First-principles data

crystal & symmetry & functional & result \\
\hline
IrO2 & Pa-3 & r2SCAN & root-mean-square displacement of Ir along one axis at 0 K 0.022 angstrom; root-mean-square displacement of O along one axis at 0 K 0.047 angstrom \\
monoclinic ZnBe₂Te₃ & No. 9 & r2SCAN & root-mean-square displacement of Zn along one axis at 0 K 0.047 angstrom; root-mean-square displacement of Be along one axis at 0 K 0.071 angstrom; root-mean-square displacement of Te along one axis at 0 K 0.037 angstrom \\
cubic Ca₄Ag₃F₁₂ & No. 204 & r2SCAN & root-mean-square displacement of Ag along one axis at 0 K 0.052 angstrom; root-mean-square displacement of Ca along one axis at 0 K 0.050 angstrom; root-mean-square displacement of F along one axis at 0 K 0.076 angstrom \\
sarcopside-type Co₃(PO₄)₂ & - & r2SCAN+U & root-mean-square displacement of Co along one axis at 0 K 0.042 angstrom; root-mean-square displacement of P along one axis at 0 K 0.040 angstrom; root-mean-square displacement of O along one axis at 0 K 0.056 angstrom \\
monoclinic Ni₂GaSe₂S & No. 9 & r2SCAN & root-mean-square displacement of Ni along one axis at 0 K 0.049 angstrom; root-mean-square displacement of Ga along one axis at 0 K 0.044 angstrom; root-mean-square displacement of Se along one axis at 0 K 0.041 angstrom; root-mean-square displacement of S along one axis at 0 K 0.050 angstrom \\
monoclinic Sr₂Bi₂O₂Se₃ & No. 12 & r2SCAN & root-mean-square displacement of Sr along one axis at 0 K 0.044 angstrom; root-mean-square displacement of Bi along one axis at 0 K 0.035 angstrom; root-mean-square displacement of O along one axis at 0 K 0.059 angstrom; root-mean-square displacement of Se along one axis at 0 K 0.048 angstrom \\
inverse trirutile V₂WO₆ & - & r2SCAN+U & root-mean-square displacement of V along one axis at 0 K 0.038 angstrom; root-mean-square displacement of W along one axis at 0 K 0.027 angstrom; root-mean-square displacement of O along one axis at 0 K 0.054 angstrom \\
monoclinic Cs₂Rb₃KI₆ & No. 12 & r2SCAN+rVV10 & root-mean-square displacement of Cs along one axis at 0 K 0.053 angstrom; root-mean-square displacement of Rb along one axis at 0 K 0.060 angstrom; root-mean-square displacement of K along one axis at 0 K 0.075 angstrom; root-mean-square displacement of I along one axis at 0 K 0.055 angstrom \\